First-principles data

[r2SCAN meta-GGA] Zr4Ru5In (space group P4/mmm): bulk modulus = 189 GPa
[r2SCAN meta-GGA] TaSi (space group No. 71), (101) surface plane, Ta termination above 2 Si: outer atoms move out from slab middle (Ta) = -0.34 Å
[r2SCAN meta-GGA] Sr₃ZnGe₂O₈ (space group No. 164): electrons per atom (filled shells, O 2p) = 5.2, band centre from the valence band top (filled shells, O 2p) = -1.73 eV
[r2SCAN meta-GGA] SmCoIn₅ (space group No. 123): shear modulus = 42.2 GPa, Young's modulus = 107 GPa, Poisson ratio = 0.26, density = 8.32 g/cm³, hydrostatic bulk modulus = 75.7 GPa, universal anisotropy index = 0.08
[r2SCAN meta-GGA] La₂CoAgIn (space group No. 123): electrons per atom (filled shells, La 5d) = 2.2, band centre from the Fermi level (filled shells, La 5d) = -2.22 eV, electrons per atom (filled shells, La 4f) = 0.2, band centre from the Fermi level (filled shells, La 4f) = -1.65 eV, electrons per atom (filled shells, Co 3d) = 8.0, band centre from the Fermi level (filled shells, Co 3d) = -2.25 eV
[r2SCAN+SOC] MgHgCd₂S₄ (space group No. 121): undoped conductivity over relaxation time (900 K) = 0.00029 ×10¹⁸ per Ω m s
[optB88-vdW] SrCoCuZn (space group R3m): density of states within about 0.2 eV of the Fermi level = 0.869 states/eV per atom, mean Fermi velocity = 2.626 10⁵ m/s, spin polarisation near the Fermi level = -24.14 %, largest spin moment on one atom = 0.456 μB
[HSE06 hybrid DFT] Er2MoO6 (space group C2/c) (remark: 4f levels left out): calculated band gap = 3.30 eV
[r2SCAN meta-GGA] CrVO4-type InVO₄, neutral oxygen vacancy, Wyckoff position 8f (0, 0.25, 0.05), in the O-rich limit: unrelaxed formation energy = 4.93 eV, change of net moment = 0.0 μB
[r2SCAN with HSE06 band edges] high-pressure clinoenstatite (MgSiO3) (space group C2/c), Si on Mg's site, site 4e at 0 0.1 0.25 (remark: further charges may be stable): zero phonon line (hole capture at charge 0) = 4.72 eV, relaxation energy (hole capture at charge 0) = 1.74 eV, mean phonon energy (hole capture at charge 0) = 73 meV, lower bound on the Huang Rhys factor (hole capture at charge 0) = 23.7, classical barrier to nonradiative capture (hole capture at charge 0) = 1.28 eV, emission peak if radiative (hole capture at charge 0) = 2.98 eV
[r2SCAN+SOC] Na3CrCl6 (space group P-31c): orbital moments (spins along [1 −1 0], Cr) = -0.018 μB
[r2SCAN meta-GGA] LaTc₂Si₂B (space group No. 123): electrons per atom (filled shells, La 5d) = 2.2, band centre from the Fermi level (filled shells, La 5d) = -3.37 eV, electrons per atom (filled shells, La 4f) = 0.2, band centre from the Fermi level (filled shells, La 4f) = -1.84 eV, electrons per atom (filled shells, Tc 4d) = 6.2, band centre from the Fermi level (filled shells, Tc 4d) = -2.83 eV
[r2SCAN meta-GGA] amorphous Co59Fe30Nb11 (remark: a learned potential made the glass): harmonic heat capacity (500 K) = 0.392 J/(g K), harmonic heat capacity (600 K) = 0.396 J/(g K)
[r2SCAN+U] CaVO₂ (space group No. 166): largest spin moment within a sphere = 2.20 μB
[r2SCAN meta-GGA] La₂PdCu₅ (space group No. 63): unscreened plasma energy of free electrons = 3.48 eV, least unscreened plasma energy over polarisations = 2.47 eV, lowest plasmon = 11.44 eV, plasmonic quality −ε1/ε2 at 633 nm = 0.42, sunlight absorbed by an opaque piece = 38 %, daylight through a 10 nm film = 34 %
[r2SCAN shifted to the HSE06 gap] Sr₆BiAl(BO₃)₆ (space group No. 148): refractive index at long wavelengths = 1.78, electronic permittivity = 3.16, refractive index at 589 nm = 1.80, birefringence at long wavelengths = 0.027, birefringence at 589 nm = 0.029, Abbe number = 47